DFT results

crystal & symmetry & theory & result \\
\hline
tetragonal BiCa$_{2}$H & P4/nmm, #129 & r²SCAN & electron occupation of the 6s subshell per bismuth atom 1.8; occupied Bi 6s band centre relative to the VBM -10.24 eV; electron occupation of the 6p subshell per bismuth atom 4.9; occupied Bi 6p band centre relative to the VBM -1.60 eV; electron occupation of the 1s subshell per hydrogen atom 1.6; occupied H 1s band centre relative to the VBM -4.56 eV \\
Na3CeV2Se6 & C2/m & r²SCAN & electron occupation of the 5d subshell per cerium atom 2.1; electron occupation of the 4f subshell per cerium atom 1.1; E$_{F}$-referenced center of mass of the occupied Ce 4f partial DOS -0.93 eV; electron occupation of the 3d subshell per vanadium atom 3.6; E$_{F}$-referenced center of mass of the occupied V 3d partial DOS -1.39 eV; electron occupation of the 4p subshell per selenium atom 4.8 \\
rhombohedral SnCd$_{3}$Br$_{8}$ & R-3m, #166 & r²SCAN+rVV10 & electron occupation of the 4d subshell per cadmium atom 10; occupied Cd 4d band centre relative to the VBM -8.25 eV; electron occupation of the 5s subshell per tin atom 2.0; occupied Sn 5s band centre relative to the VBM -4.94 eV; electron occupation of the 5p subshell per tin atom 1.5; electron occupation of the 4p subshell per bromine atom 5.5 \\
monoclinic C$_{6}$H$_{8}$N$_{2}$O$_{4}$S & P2$_{1}$/m, #11 & r²SCAN+rVV10 & electron occupation of the 2p subshell per carbon atom 2.4; occupied C 2p band centre relative to the VBM -5.82 eV; electron occupation of the 1s subshell per hydrogen atom 0.5; occupied H 1s band centre relative to the VBM -7.19 eV; electron occupation of the 2p subshell per oxygen atom 4.7; occupied O 2p band centre relative to the VBM -3.91 eV \\
tetragonal Ru$_{2}$NbHf$_{3}$ & P4/mmm, #123 & r²SCAN & electron occupation of the 5d subshell per hafnium atom 2.9; E$_{F}$-referenced center of mass of the occupied Hf 5d partial DOS -2.44 eV; electron occupation of the 4d subshell per niobium atom 4.4; E$_{F}$-referenced center of mass of the occupied Nb 4d partial DOS -1.58 eV; electron occupation of the 4d subshell per ruthenium atom 7.4; E$_{F}$-referenced center of mass of the occupied Ru 4d partial DOS -2.70 eV \\
LiUI6 & P-31m & r²SCAN+rVV10 & electron occupation of the 6d subshell per uranium atom 2.7; electron occupation of the 5f subshell per uranium atom 2.9; occupied U 5f band centre relative to the VBM -0.82 eV; electron occupation of the 5p subshell per iodine atom 5.1; occupied I 5p band centre relative to the VBM -1.56 eV \\
triclinic RhPd$_{3}$Bi$_{2}$O$_{8}$ & P-1, #2 & r²SCAN & electron occupation of the 4d subshell per rhodium atom 7.2; E$_{F}$-referenced center of mass of the occupied Rh 4d partial DOS -2.51 eV; electron occupation of the 2p subshell per oxygen atom 4.9; E$_{F}$-referenced center of mass of the occupied O 2p partial DOS -4.20 eV \\
rhombohedral Ga$_{4}$HgSb$_{4}$Se & R3m, #160 & r²SCAN+rVV10 & electron occupation of the 5d subshell per mercury atom 9.9; occupied Hg 5d band centre relative to the VBM -7.18 eV; electron occupation of the 4s subshell per gallium atom 1.1; occupied Ga 4s band centre relative to the VBM -7.05 eV; electron occupation of the 4p subshell per gallium atom 2.0; electron occupation of the 5s subshell per antimony atom 1.4 \\